{"formula": "cuprous oxide (Cu2O)", "sg": "No. 224", "xc": "PET-OMat-S (machine-learned potential)", "unit cell volume (Z = 2) [Å³]": 78.56}
{"formula": "cadmium zinc selenide (Cd4Zn3Se7)", "sg": "No. 44", "xc": "TPSS", "unit-cell volume [Å³]": 745.5, "number of formula units Z": 2}
{"formula": "yttrium gallium sulfide (Y3GaS6)", "sg": "No. 146", "xc": "r²SCAN", "unit cell volume (hexagonal axes) [Å³]": 703.2, "number of atoms in the cell": 30}
{"formula": "sodium lithium niobium sulfide (NaLiNb2S6)", "sg": "No. 146", "xc": "PBEsol", "cell volume (hexagonal axes, 30 atoms) [Å³]": 602.8}
{"formula": "sodium cobalt vanadium oxide (Na7Co3V2O12)", "sg": "No. 5", "xc": "PBE+U", "cell volume (48 atoms) [Å³]": 528.0}
{"formula": "RuIrCo", "sg": "P3m1", "xc": "SevenNet-0 (machine-learned potential)", "unit cell volume [Å³]": 40.13, "number of formula units Z": 1, "volume per atom [Å³]": 13.38}
{"formula": "potassium scandium fluoride (K3ScF6)", "sg": "No. 87", "xc": "PET-MAD-S 1.6+D3(BJ) (machine-learned potential)", "cell volume V (20 atoms) [Å³]": 337.3}
{"formula": "Li4Br3Cl", "sg": "No. 121", "xc": "r2SCANh", "unit cell volume [Å³]": 380.6, "number of formula units Z": 2}
{"formula": "AlPaBr6Cl2", "sg": "P1", "xc": "r²SCAN", "volume of the unit cell [Å³]": 356.0, "number of atoms in the cell": 10}
{"formula": "In5GaN6", "sg": "P-4m2", "xc": "PBEsol", "unit-cell volume (Z = 1) [Å³]": 177.2, "volume per atom [Å³]": 14.76}
{"formula": "Gd2MoO12Se3", "sg": "No. 2", "xc": "r²SCAN", "volume of the unit cell (Z = 2) [Å³]": 486.7, "volume per atom [Å³]": 13.52}
{"formula": "Rb3LiAg2Bi2", "sg": "Pm", "xc": "PET-OMat-S (machine-learned potential)", "conventional cell volume (8 atoms) [Å³]": 304.1}
{"formula": "Li3LuSc2Te6", "sg": "P-31m", "xc": "MACE-MPA-0 (machine-learned potential)", "cell volume V (Z = 1) [Å³]": 318.1}
{"formula": "TiSiC2", "sg": "No. 156", "xc": "r²SCAN", "cell volume [Å³]": 93.45, "number of atoms in the cell": 8}
{"formula": "Bi2PS", "sg": "No. 166", "xc": "N12", "cell volume V (hexagonal axes) [Å³]": 287.4, "number of atoms in the cell": 12, "volume per atom [Å³]": 23.95}
{"formula": "β-magnesium silicide", "xc": "HSE06", "unit cell volume [Å³]": 254.6, "number of atoms in the cell": 12}
{"formula": "CaCr3V4O12", "sg": "P-1", "xc": "PBE+U", "unit cell volume [Å³]": 211.8, "number of formula units Z": 1}
{"formula": "ZrSSe", "sg": "P3m1", "xc": "r2SCAN+rVV10", "unit-cell volume (3 atoms) [Å³]": 72.78}
{"formula": "yttrium nickel palladium germanide (Y2NiPdGe)", "sg": "No. 44", "xc": "PET-OMat-S (machine-learned potential)", "unit-cell volume (10 atoms) [Å³]": 196.7}
{"formula": "cerussite (lead carbonate)", "sg": "No. 62", "xc": "vdW-DF3-opt2", "cell volume [Å³]": 269.2, "number of formula units Z": 4}
{"formula": "actinium magnesium aluminum sulfide (Ac3MgAlS7)", "sg": "No. 173", "xc": "r²SCAN", "unit cell volume (24 atoms) [Å³]": 598.6}
{"formula": "LiBa4B3N6", "sg": "Im-3m", "xc": "PET-OMat-S+D3(BJ) (machine-learned potential)", "volume of the conventional unit cell (28 atoms) [Å³]": 484.1}
{"formula": "cesium lead tin bromide (Cs2PbSnBr6)", "sg": "No. 123", "xc": "CHGNet 0.3.0 (machine-learned potential)", "unit cell volume (Z = 1) [Å³]": 427.4}
{"formula": "Ni-In compound Ni3In4", "sg": "No. 12", "xc": "PBEsol", "volume of the conventional unit cell (14 atoms) [Å³]": 245.7}